Simulation summary

1. CaNb₂O₆(100) deposited on WSe₂(0001): r2SCAN+rVV10 work of separation 0.338 J/m2, minimum distance across the interface d_min 3.06 angstrom, interface dipole Δ -0.649 eV
2. Ca3Al2N4 (Pnna), at 600 K: DFT (r2SCAN) intragranular κ_lat along the a axis (grain size 100 nm) 2.1 W/(m K), κ_L ∥ b (within one 100 nm grain) 3.4 W/(m K), lattice contribution to the thermal conductivity along c within one grain of size 100 nm 1.9 W/(m K)